First-principles data

LDA run on FeV2 (P-3m1) finished: density of electronic states g(E) within roughly 0.2 eV on either side of the Fermi level = 0.613 states/eV per atom
r2SCAN run on Hf2FeP (P21/m) finished: magnetic moment per atom = 0.00 Bohr magnetons per atom
r2SCAN run on VB (Pnma) finished: average atomic basin volume of vanadium from Bader analysis = 8.9 Å3, average atomic basin volume of boron from Bader analysis = 9.1 Å3
HSE06+SOC run on rhombohedral BiI3 (R-3), n-type carriers finished: maximum power factor divided by relaxation time at 300 K = 6.0 ×10¹⁰ W/(m K² s), maximum power factor divided by relaxation time at 600 K = 14 ×10¹⁰ W/(m K² s), maximum power factor divided by relaxation time at 900 K = 19 ×10¹⁰ W/(m K² s)
HSE06+SOC run on tetragonal KSbF6 (P4_2/mcm), free holes (remark: The holes are so heavy that they may hop rather than move in bands, which the calculation assumes) finished: maximum power factor divided by relaxation time at 300 K = 8.8 ×10¹⁰ W/(m K² s), maximum power factor divided by relaxation time at 600 K = 8.3 ×10¹⁰ W/(m K² s), maximum power factor divided by relaxation time at 900 K = 8.1 ×10¹⁰ W/(m K² s)
SevenNet-l3i5 (machine-learned potential) run on Rb3SbF6 (R3), -2% biaxial strain in the (0001) plane finished: mean atomic volume = 21.8 Å3/atom
r2SCAN run on Ag4Pd2Ba3 (C2/m) finished: interband part of Im ε(ω) at a photon energy of 0.5 eV = 5.2, interband part of Im ε(ω) at a photon energy of 0.75 eV = 6.9, interband part of Im ε(ω) at a photon energy of 1 eV = 13, interband part of Im ε(ω) at a photon energy of 1.25 eV = 18, interband part of Im ε(ω) at a photon energy of 1.5 eV = 16, interband part of Im ε(ω) at a photon energy of 2 eV = 12
r2SCAN run on O'3-NiNaO2 finished: computed lowest direct bandgap = 0.63 eV